Calculated properties

| Compound | Space group | Theory | Remark | Result |
|---|---|---|---|---|
| MgAl2Te4 | #121 | r2SCAN+rVV10 | - | unit cell volume (Z = 2) 447.2 Å³ |
| Ta2Ni5 | #72 | PBEsol | - | unit cell volume (28 atoms) 345.3 Å³ |
| HgGeO3 | R32 | PBE+D3 | - | unit cell volume (hexagonal axes) 368.3 Å³; number of atoms in the cell 30 |
| Na2BaMnP2O8 | P-3m1 | r2SCAN | - | unit cell volume (Z = 1) 177.4 Å³; volume per atom 12.67 Å³ |
| Li2ZnSnSTe3 | Cm | r2SCAN | - | unit cell volume (16 atoms) 453.2 Å³ |
| BeZr2O5 | P21/c | r2SCAN | - | unit cell volume (32 atoms) 348.8 Å³ |
| Sr2HfZrO6 | #225 | PBEsol | - | unit cell volume 557.4 Å³; number of formula units Z 4; volume per atom 13.93 Å³ |
| NiBe5 | #216 | r2SCAN | - | unit cell volume (Z = 4) 193.2 Å³ |
| IrGaSi6 | #166 | r2SCAN | - | unit cell volume (hexagonal axes, Z = 12) 1783 Å³ |
| Ta4ReWMnFe | #25 | HSE06 | doubtful | unit cell volume 376.1 Å³; number of formula units Z 3 |
| Be16Te7SeS8 | I-4 | r2SCANh | - | unit cell volume 1140 Å³; number of formula units Z 2 |
| Mg2NiO4 | #65 | HSE06 | - | unit cell volume 139.3 Å³; number of atoms in the cell 14; volume per atom 9.953 Å³ |
| Ag3Al | #225 | LDA | - | unit cell volume (16 atoms) 252.3 Å³ |
| Ta5Nb | P4/mmm | HSE12+SOC | - | unit cell volume (Z = 1) 108.6 Å³ |
| RhCuAl4 | #65 | PBEsol | - | unit cell volume (Z = 2) 196.6 Å³ |
| Zn3PAs | #67 | PET-OMAD-S (machine-learned potential) | - | unit cell volume (20 atoms) 376.3 Å³ |
| HfZrO4 | #125 | PBEsol | - | unit cell volume (12 atoms) 129.9 Å³ |
| C6H2F4 | #14 | r2SCAN+D3(BJ) | - | unit cell volume 261.5 Å³; number of atoms in the cell 24 |
| W3VN4 | Pm | PET-MAD-S 1.6 (machine-learned potential) | - | unit cell volume (8 atoms) 90.36 Å³ |
| Pb2Te7O16 | #5 | HSE06 | - | unit cell volume 960.0 Å³; number of formula units Z 2 |
| L12 ScIr3 | #221 | LDA | - | unit cell volume 58.48 Å³; number of formula units Z 1 |
| RbGaO2 | #141 | PBEsol | - | unit cell volume (Z = 4) 291.1 Å³ |
| orthorhombic AgAlO2 | - | r2SCANh | - | unit cell volume 202.7 Å³; number of atoms in the cell 16 |
| A15 V3Pd | Pm-3n | MEAM (force field) | - | unit cell volume (Z = 2) 114.5 Å³ |
| V5Mo4Mn | #123 | r2SCAN | - | unit cell volume 141.5 Å³; number of formula units Z 1 |
| SrPbTi2SnO8 | #8 | r2SCAN-L | - | unit cell volume (Z = 2) 369.6 Å³ |
| ZrTiGe | P-62m | r2SCAN | - | unit cell volume 163.1 Å³; number of atoms in the cell 9 |
| GaTe | #160 | r2SCAN+D3(BJ) | - | unit cell volume (hexagonal axes, Z = 6) 364.2 Å³; volume per atom 30.35 Å³ |
| tetragonal AgI | - | r2SCAN+rVV10 | - | unit cell volume (4 atoms) 124.3 Å³; volume per atom 31.08 Å³ |
| Mo3Pt5 | Pmm2 | PET-OMat-S (machine-learned potential) | - | unit cell volume 124.2 Å³; number of formula units Z 1 |
| RbKAs2F12 | P-1 | PET-MAD-S 1.6 (machine-learned potential) | - | unit cell volume 229.9 Å³; number of formula units Z 1 |
| Fr3PaSe8 | #121 | r2SCAN+rVV10 | - | unit cell volume (24 atoms) 883.4 Å³ |